Within DFT (r2SCAN), a (20-21)-oriented surface of TaNbC2 (tantalum niobium carbide) in No. 194 is found to have a surface energy per unit area of 2.46 J/m².
Within DFT (r2SCAN), CsNaN2O6 in No. 15 is found to have an effective hole mass mh parallel to [101] of 16 m₀.
Within DFT (PBEsol), Ti4N2PSb in No. 187 is found to have a N(E) within ~0.4 eV of EF of 0.555 states/eV per atom.
AgMn3Cr8S16 (silver manganese chromium sulfide) in No. 160 was studied in DFT (r2SCAN), where its d(log moment)/d(log volume) equals 0.34 and its bulk modulus of elasticity equals 90.2 GPa.
intermetallic HfTa2Rh3Zn6 in No. 35 was studied in DFT (r2SCAN), where its V/N equals 15.1 Å^3/atom.
A (001)-oriented surface of Ti4CSb2 in No. 139 (film thickness 21.0 Å) was studied in MS-PBEl, where its workfunction equals 3.59 eV.
Within r2SCAN+rVV10 with HSE06 band edges, a cubic PtSn2 (111)/cubic HfO2 (111) Schottky contact (remark: this method failed a lab check: a barrier's change between two metals on one substrate) is found to have a φBn of 1.65 eV and a φBp of 3.78 eV.
Within DFT (r2SCAN), intermetallic Sc4HfRu5 in No. 123 is found to have a G-modulus of 68.5 GPa, an elastic modulus (E) of 180 GPa, a Poisson coefficient of 0.32, a density ρ of 8.75 g/cm^3, a bulk modulus of elasticity of 162 GPa and an elastic anisotropy (universal index) of 0.52.